Calculated properties

r²SCAN+rVV10 run on MgCd4S2Se3 (space group R3m) finished: volume of the conventional unit cell (hexagonal axes) = 795.3 Å³, number of atoms in the cell = 30